Calculations on calcium metavanadate (CaV2O6) [C2/m] (ε_biax = -4.5% in the (001) plane, all other strains zero) with HSE06+BSE yield a binding energy of the lowest direct exciton of 1.673 eV, an energy of the lowest bright exciton of 2.927 eV and a refractive index at 589 nm with excitons of 2.172.

With G0W0+BSE, we obtain for thortveitite (Sc2Si2O7) [C2/m] (at 10 GPa) a binding energy of the lowest direct exciton of 1.168 eV, an energy of the lowest bright exciton of 7.255 eV, an onset of strong absorption (10 per μm) of 7.466 eV, a reflectance at 589 nm of 8.457 %, a refractive index at 589 nm of 1.820 and a refractive index at 193 nm of 2.155. In the lab, Sc2Si2O7 (thortveitite, C2/m) at ambient pressure shows a refractive index of 1.793 (single crystal, at 589 nm, middle principal value).

Calculations on calcium tetraborate (CaB4O7) [Cmcm] (+2.4% (001) biaxial strain) with HSE06+BSE yield a binding energy of the lowest direct exciton of 0.974 eV and a refractive index at 589 nm with excitons of 1.781.

With G0W0+BSE, we obtain for carbon dioxide (CO2) [P42/mnm] a binding energy of the lowest direct exciton of 4.611 eV and a refractive index at 589 nm with excitons of 1.479. Experimentally, CO2 (cubic) has a refractive index of 1.4 (at 589 nm, solid CO2).

Calculations on rock-salt KBr [Fm-3m] (+1.5% uniaxial strain along [111]) with G0W0+BSE yield a binding energy of the lowest direct exciton of 0.813 eV, an energy of the lowest bright exciton of 6.523 eV and a refractive index at 589 nm with excitons of 1.666. In the lab, unstrained KBr (Fm-3m) shows an exciton binding energy of 0.7 eV and a refractive index of 1.54 (IR window material).

With HSE06+BSE, we obtain for SbNS2Cl6 [Immm] (at a pressure of 0.5 GPa) a binding energy of the lowest direct exciton of 1.990 eV.

Calculations on sodium azide (NaN3) [I4/mcm] with HSE06+BSE yield a binding energy of the lowest direct exciton of 2.232 eV and a refractive index at 589 nm with excitons of 1.821. Measurements on NaN3 (R-3m) find a refractive index of 1.52 (along c).

With HSE06+BSE, we obtain for tetragonal SrTiO3 [I4/mcm] (+1.5% biaxial strain in the (110) plane, other dimensions held) a binding energy of the lowest direct exciton of 0.363 eV and a refractive index at 589 nm with excitons of 2.513. Experimentally, unstrained SrTiO3 (Pm-3m) has a refractive index of 2.409 (single crystal, at 589 nm, Verneuil boule).